Calculated properties

compound	symmetry	method	shear modulus [GPa]	Young's modulus [GPa]
NbTaHfC$_{3}$	#15	r2SCAN meta-GGA	219	527